Computed values

Sc$_3$YO$_6$ [P2$_1$/m, monoclinic], Zr$_\text{Y}$ center by r²SCAN with HSE06 band edges (remark: further charges may be stable) -> unpaired-spin count for q = +1 0.00, unpaired-spin count for q = 0 1
CuSrGe$_3$ [I4mm, tetragonal] by HSE06 -> bulk modulus 67 GPa
NdV$_2$O$_9$I [Pbcm, orthorhombic] by r²SCAN shifted to the HSE06 gap -> RI at 589 nm (along a) 2.16, n$_b$(589 nm) 2.19, refractive index n in the crystallographic c direction at λ = 589 nm 2.11
(010)-oriented Hg$_2$MgSSe$_2$ surface [Cmc2$_1$, orthorhombic], 10.9 Å film by HLE16 -> conduction band minimum below the vacuum level 5.37 eV
SnTiTe$_4$ [I$\bar{4}$, tetragonal], Se$_\text{Te}$ center, 1 in 32 by PBEsol -> substitution energy E$_{sub}$ -0.51 eV
GaAs(001) contacted by RuO$_2$ by r2SCAN -> energy per unit interface area -1.68 J/m²
Ag$_2$BaTe$_2$Se$_6$ [P$\bar{1}$, triclinic] by r²SCAN+rVV10 shifted to the HSE06 gap -> index of refraction at 16° to the b-axis for a wavelength of 589 nm 4.57, refractive index at 589 nm nearly parallel to a* 4.79, refractive index at 41° from [001] at a wavelength of 589 nm 5.10
BeHfSi [P6$_3$/mmc, hexagonal] by r2SCAN -> bare conduction-electron plasma energy E$_p$ 2.87 eV, energy of the lowest plasmon mode 19.11 eV, absorptance averaged over the solar spectrum in the opaque limit 46 %, daylight transmittance of a 10 nm film 23 %, width of the hyperbolic frequency range 0.00 eV, interband ε$_2$ averaged over 800–2500 nm 35